DFT results

Formula  Symmetry  Case  Method  Result
AsGaNi$_5$  P4/mmm, No. 123  -  r2SCAN+DMFT at 600 K with a fixed double counting, paramagnetic  paramagnet's gap by DMFT 0.0 eV; mass enhancement by DMFT 1.33; electronic heat capacity coefficient γ by DMFT, per formula unit 3.3 mJ/(mol K²); largest instantaneous local moment along one axis by DMFT 0.99 μB; paramagnet's largest lasting local moment along one axis by DMFT 0.04 μB
BiCrTi$_5$V  Amm2, No. 38  -  PBEsol+DMFT at 600 K with a fixed double counting, paramagnetic  paramagnet's gap by DMFT 0.0 eV; mass enhancement by DMFT 1.53; electronic heat capacity coefficient γ by DMFT, per formula unit 52.3 mJ/(mol K²); instantaneous local moment by DMFT 2.43 μB; lasting local moment by DMFT 1.22 μB
Mn$_3$NiZr$_2$  P6$_3$/mmc, No. 194  double counting: fixed, bands: r2scan, kelvin: 600  r2SCAN+DMFT at 600 K with a fixed double counting, paramagnetic  paramagnet's gap by DMFT 0.0 eV; paramagnet's largest lasting local moment along one axis by DMFT 1.64 μB; largest instantaneous local moment along one axis by DMFT 2.60 μB
Cu$_2$NiPd$_3$  P4/mmm, No. 123  double counting: fixed, bands: r2scan, kelvin: 600  r2SCAN+DMFT at 600 K with a fixed double counting, paramagnetic  paramagnet's gap by DMFT 0.0 eV; paramagnet's largest lasting local moment along one axis by DMFT 0.74 μB; largest instantaneous local moment along one axis by DMFT 1.05 μB
Fe$_3$MnMo$_4$Si$_4$  Pm, No. 6  double counting: fixed, bands: r2scan, kelvin: 600  r2SCAN+DMFT at 600 K with a fixed double counting, paramagnetic  paramagnet's gap by DMFT 0.0 eV